Calculations on Tl2TeI2Cl4 (I4/m) with r2SCAN+rVV10 yield a highest phonon frequency ω_max of 271 1/cm, a ⟨ω_ph⟩ of 98 1/cm, a Debye temperature from the mean lattice vibrational frequency of 189 K, a largest gap in the phonon spectrum of 35 1/cm, a zero-point energy of 18.3 meV atom⁻¹ and a specific heat at constant volume at 298 K of 0.234 kJ/(kg K). Calculations on Rb4CdBr6 (R-3c) with r2SCAN+rVV10 yield a highest phonon frequency ω_max of 151 1/cm, a highest Γ-point LO phonon wavenumber of 151 1/cm, a ⟨ω_ph⟩ of 82 1/cm, a Debye temperature from the mean lattice vibrational frequency of 157 K, a largest gap in the phonon spectrum of 0 1/cm and a zero-point energy of 15.2 meV atom⁻¹. Calculations on Ca2Ti2SnO8 (C2/m) with DFT (r2SCAN) yield a highest phonon frequency ω_max of 734 1/cm, a highest Γ-point LO phonon wavenumber of 734 1/cm, a ⟨ω_ph⟩ of 366 1/cm, a Debye temperature from the mean lattice vibrational frequency of 702 K, a largest gap in the phonon spectrum of 0 1/cm and a zero-point energy of 68.0 meV atom⁻¹. With DFT (r2SCAN), we obtain for Ag2PtF8 (C2/m) (remark: has imaginary modes; may be too low, without LO-TO splitting) a highest phonon frequency ω_max of 592 1/cm. With r2SCAN+U, we obtain for ZnFeAlO4 (Imma) a highest phonon frequency ω_max of 725 1/cm, a ⟨ω_ph⟩ of 399 1/cm, a Debye temperature from the mean lattice vibrational frequency of 766 K, a largest gap in the phonon spectrum of 0 1/cm, a zero-point energy of 74.3 meV atom⁻¹ and a specific heat at constant volume at 298 K of 0.598 kJ/(kg K). With r2SCAN+U, we obtain for barium manganate(V) (Ba3Mn2O8) (R-3m) a highest phonon frequency ω_max of 894 1/cm, a highest Γ-point LO phonon wavenumber of 889 1/cm, a ⟨ω_ph⟩ of 317 1/cm, a Debye temperature from the mean lattice vibrational frequency of 608 K, a largest gap in the phonon spectrum of 350 1/cm and a zero-point energy of 59.0 meV atom⁻¹. With r2SCAN+U, we obtain for MgVO2 (Fd-3m) a highest phonon frequency ω_max of 640 1/cm, a highest Γ-point LO phonon wavenumber of 640 1/cm, a ⟨ω_ph⟩ of 374 1/cm, a Debye temperature from the mean lattice vibrational frequency of 717 K, a largest gap in the phonon spectrum of 0 1/cm and a zero-point energy of 69.5 meV atom⁻¹. With r2SCAN+rVV10, we obtain for SiH2 (P21/m) a highest phonon frequency ω_max of 2222 1/cm, a highest Γ-point LO phonon wavenumber of 2217 1/cm, a ⟨ω_ph⟩ of 846 1/cm, a Debye temperature from the mean lattice vibrational frequency of 1623 K, a largest gap in the phonon spectrum of 1213 1/cm and a zero-point energy of 157.3 meV atom⁻¹.